r2SCAN+rVV10 predicts that Mg2In2SeS4 (P-3m1) (at 300 kelvin) has an intragrain lattice thermal conductivity along a for a grain size of 100 nm of 6.0 W/m-K, a lattice thermal conductivity along the b axis within a single 100 nm grain of 6.0 W/m-K and a lattice thermal conductivity κ_L of an individual 100 nm crystallite along the c axis of 0.76 W/m-K. r2SCAN+rVV10 gives SrCaMgSbAs (Cmc21) (at 300 kelvin) an intragrain lattice thermal conductivity along a for a grain size of 100 nm of 2.7 W/m-K, a lattice thermal conductivity along the b axis within a single 100 nm grain of 1.5 W/m-K and a lattice thermal conductivity κ_L of an individual 100 nm crystallite along the c axis of 1.7 W/m-K. r2SCAN+rVV10 predicts that ZnSiP (Cm) (at 600 kelvin) has an intragrain lattice thermal conductivity along a for a grain size of 100 nm of 5.2 W/m-K, a lattice thermal conductivity along the b axis within a single 100 nm grain of 6.6 W/m-K and a lattice thermal conductivity κ_L of an individual 100 nm crystallite along the c axis of 1.2 W/m-K. r²SCAN gives Ag2Cu2TeO6 (C2/m) (at 600 kelvin) an intragrain lattice thermal conductivity along a for a grain size of 100 nm of 1.8 W/m-K, a lattice thermal conductivity along the b axis within a single 100 nm grain of 3.2 W/m-K and a lattice thermal conductivity κ_L of an individual 100 nm crystallite along the c axis of 2.4 W/m-K. r²SCAN gives GaVO4 (Cmcm) (at 300 K) an intragrain lattice thermal conductivity along a for a grain size of 100 nm of 8.7 W/m-K, a lattice thermal conductivity along the b axis within a single 100 nm grain of 6.7 W/m-K and a lattice thermal conductivity κ_L of an individual 100 nm crystallite along the c axis of 7.2 W/m-K. r2SCAN+rVV10 predicts that Mg2CdSeS2 (Cmc21) (at 300 kelvin) has an intragrain lattice thermal conductivity along a for a grain size of 100 nm of 2.3 W/m-K, a lattice thermal conductivity along the b axis within a single 100 nm grain of 2.9 W/m-K and a lattice thermal conductivity κ_L of an individual 100 nm crystallite along the c axis of 4.3 W/m-K. r2SCAN+rVV10 gives GdUH2I4 (P-6m2) (at 600 kelvin) an intragrain lattice thermal conductivity along a for a grain size of 100 nm of 2.6 W/m-K, a lattice thermal conductivity along the b axis within a single 100 nm grain of 2.6 W/m-K and a lattice thermal conductivity κ_L of an individual 100 nm crystallite along the c axis of 0.24 W/m-K. r²SCAN gives SrGaSbO (P63mc) (at 300 K) an intragrain lattice thermal conductivity along a for a grain size of 100 nm of 5.4 W/m-K, a lattice thermal conductivity along the b axis within a single 100 nm grain of 5.4 W/m-K and a lattice thermal conductivity κ_L of an individual 100 nm crystallite along the c axis of 2.1 W/m-K. r²SCAN gives MgCdS2 (Pna21) (at 300 kelvin) an intragrain lattice thermal conductivity along a for a grain size of 100 nm of 2.6 W/m-K, a lattice thermal conductivity along the b axis within a single 100 nm grain of 2.8 W/m-K and a lattice thermal conductivity κ_L of an individual 100 nm crystallite along the c axis of 2.9 W/m-K. r²SCAN predicts that Zn5Al2S8 (I-4m2) (at 300 kelvin) has an intragrain lattice thermal conductivity along a for a grain size of 100 nm of 4.5 W/m-K, a lattice thermal conductivity along the b axis within a single 100 nm grain of 4.5 W/m-K and a lattice thermal conductivity κ_L of an individual 100 nm crystallite along the c axis of 4.9 W/m-K. r2SCAN+U gives CaMnSnO4 (Imma) (at 300 K) an intragrain lattice thermal conductivity along a for a grain size of 100 nm of 5.8 W/m-K, a lattice thermal conductivity along the b axis within a single 100 nm grain of 4.0 W/m-K and a lattice thermal conductivity κ_L of an individual 100 nm crystallite along the c axis of 3.9 W/m-K. r2SCAN+U predicts that Mg2MnAsO6 (P1) (at 300 K) has an intragrain lattice thermal conductivity along a for a grain size of 100 nm of 8.7 W/m-K, a lattice thermal conductivity along the b axis within a single 100 nm grain of 7.9 W/m-K and a lattice thermal conductivity κ_L of an individual 100 nm crystallite along the c axis of 8.8 W/m-K. r²SCAN gives Be2SnGeP4 (I-4) (at 300 kelvin) an intragrain lattice thermal conductivity along a for a grain size of 100 nm of 11 W/m-K, a lattice thermal conductivity along the b axis within a single 100 nm grain of 11 W/m-K and a lattice thermal conductivity κ_L of an individual 100 nm crystallite along the c axis of 9.2 W/m-K. r²SCAN predicts that perovskite GdInO3 (at 300 kelvin) has an intragrain lattice thermal conductivity along a for a grain size of 100 nm of 1.6 W/m-K, a lattice thermal conductivity along the b axis within a single 100 nm grain of 1.6 W/m-K and a lattice thermal conductivity κ_L of an individual 100 nm crystallite along the c axis of 1.5 W/m-K. r²SCAN predicts that Y2O2(SO4) (C2/c) (at 300 kelvin) has an intragrain lattice thermal conductivity along a for a grain size of 100 nm of 2.5 W/m-K, a lattice thermal conductivity along the b axis within a single 100 nm grain of 4.5 W/m-K and a lattice thermal conductivity κ_L of an individual 100 nm crystallite along the c axis of 4.0 W/m-K. r2SCAN+U gives Co2Mn3O8 (Pmn21) (at 600 kelvin) an intragrain lattice thermal conductivity along a for a grain size of 100 nm of 7.1 W/m-K, a lattice thermal conductivity along the b axis within a single 100 nm grain of 7.1 W/m-K and a lattice thermal conductivity κ_L of an individual 100 nm crystallite along the c axis of 3.1 W/m-K. r2SCAN+rVV10 predicts that defect chalcopyrite HgAl2Te4 (at 600 kelvin) has an intragrain lattice thermal conductivity along a for a grain size of 100 nm of 0.61 W/m-K, a lattice thermal conductivity along the b axis within a single 100 nm grain of 0.61 W/m-K and a lattice thermal conductivity κ_L of an individual 100 nm crystallite along the c axis of 0.58 W/m-K. r2SCAN+rVV10 predicts that Cd2ZnTe2Se (Cmc21) (at 300 kelvin) has an intragrain lattice thermal conductivity along a for a grain size of 100 nm of 1.6 W/m-K, a lattice thermal conductivity along the b axis within a single 100 nm grain of 1.7 W/m-K and a lattice thermal conductivity κ_L of an individual 100 nm crystallite along the c axis of 1.8 W/m-K. r2SCAN+rVV10 gives MgSnAsP (I212121) (at 300 kelvin) an intragrain lattice thermal conductivity along a for a grain size of 100 nm of 5.1 W/m-K, a lattice thermal conductivity along the b axis within a single 100 nm grain of 5.0 W/m-K and a lattice thermal conductivity κ_L of an individual 100 nm crystallite along the c axis of 4.8 W/m-K. r2SCAN+U predicts that BiCrGeO6 (P42nm) (at 600 K) has an intragrain lattice thermal conductivity along a for a grain size of 100 nm of 5.0 W/m-K, a lattice thermal conductivity along the b axis within a single 100 nm grain of 5.0 W/m-K and a lattice thermal conductivity κ_L of an individual 100 nm crystallite along the c axis of 4.8 W/m-K. r2SCAN+rVV10 predicts that Rb3FeS3 (P21/c) (at 300 K) has an intragrain lattice thermal conductivity along a for a grain size of 100 nm of 0.38 W/m-K, a lattice thermal conductivity along the b axis within a single 100 nm grain of 0.33 W/m-K and a lattice thermal conductivity κ_L of an individual 100 nm crystallite along the c axis of 0.37 W/m-K. r2SCAN+U predicts that CaMn(BO3)2 (R-3) (at 300 kelvin) has an intragrain lattice thermal conductivity along a for a grain size of 100 nm of 11 W/m-K, a lattice thermal conductivity along the b axis within a single 100 nm grain of 11 W/m-K and a lattice thermal conductivity κ_L of an individual 100 nm crystallite along the c axis of 4.9 W/m-K. r²SCAN gives TlSr2NbO6 (P21/c) (at 300 kelvin) an intragrain lattice thermal conductivity along a for a grain size of 100 nm of 2.1 W/m-K, a lattice thermal conductivity along the b axis within a single 100 nm grain of 2.0 W/m-K and a lattice thermal conductivity κ_L of an individual 100 nm crystallite along the c axis of 2.1 W/m-K. r2SCAN+rVV10 predicts that AgAlSe2 (P42/m) (at 300 K) has an intragrain lattice thermal conductivity along a for a grain size of 100 nm of 0.87 W/m-K, a lattice thermal conductivity along the b axis within a single 100 nm grain of 0.87 W/m-K and a lattice thermal conductivity κ_L of an individual 100 nm crystallite along the c axis of 3.3 W/m-K. r2SCAN+U+rVV10 predicts that CoO2 (C2/m) (at 300 K) has an intragrain lattice thermal conductivity along a for a grain size of 100 nm of 110 W/m-K, a lattice thermal conductivity along the b axis within a single 100 nm grain of 94 W/m-K and a lattice thermal conductivity κ_L of an individual 100 nm crystallite along the c axis of 40 W/m-K. r2SCAN+rVV10 gives Ga2AlTe3 (C2/m) (at 300 kelvin) an intragrain lattice thermal conductivity along a for a grain size of 100 nm of 1.0 W/m-K, a lattice thermal conductivity along the b axis within a single 100 nm grain of 6.0 W/m-K and a lattice thermal conductivity κ_L of an individual 100 nm crystallite along the c axis of 1.4 W/m-K. r2SCAN+rVV10 gives Tl2Sc2TeS6 (C2/m) (at 300 kelvin) an intragrain lattice thermal conductivity along a for a grain size of 100 nm of 1.3 W/m-K, a lattice thermal conductivity along the b axis within a single 100 nm grain of 1.3 W/m-K and a lattice thermal conductivity κ_L of an individual 100 nm crystallite along the c axis of 0.58 W/m-K. r²SCAN predicts that PtVO4 (I41md) (at 300 kelvin) has an intragrain lattice thermal conductivity along a for a grain size of 100 nm of 10 W/m-K, a lattice thermal conductivity along the b axis within a single 100 nm grain of 10 W/m-K and a lattice thermal conductivity κ_L of an individual 100 nm crystallite along the c axis of 14 W/m-K. r²SCAN predicts that SrAg(SeO3)2 (C2/c) (at 300 kelvin) has an intragrain lattice thermal conductivity along a for a grain size of 100 nm of 1.2 W/m-K, a lattice thermal conductivity along the b axis within a single 100 nm grain of 2.3 W/m-K and a lattice thermal conductivity κ_L of an individual 100 nm crystallite along the c axis of 1.9 W/m-K. r2SCAN+rVV10 predicts that Mg2Al2Se4S (P-3m1) (at 300 K) has an intragrain lattice thermal conductivity along a for a grain size of 100 nm of 5.5 W/m-K, a lattice thermal conductivity along the b axis within a single 100 nm grain of 5.5 W/m-K and a lattice thermal conductivity κ_L of an individual 100 nm crystallite along the c axis of 0.52 W/m-K. r²SCAN predicts that high-temperature clinoenstatite (MgSiO3) (C2/c) (at 600 kelvin) has an intragrain lattice thermal conductivity along a for a grain size of 100 nm of 3.1 W/m-K, a lattice thermal conductivity along the b axis within a single 100 nm grain of 2.6 W/m-K and a lattice thermal conductivity κ_L of an individual 100 nm crystallite along the c axis of 5.5 W/m-K. r2SCAN+rVV10 gives PdSnSe3 (C2/m) (at 600 K) an intragrain lattice thermal conductivity along a for a grain size of 100 nm of 0.41 W/m-K, a lattice thermal conductivity along the b axis within a single 100 nm grain of 5.1 W/m-K and a lattice thermal conductivity κ_L of an individual 100 nm crystallite along the c axis of 0.35 W/m-K.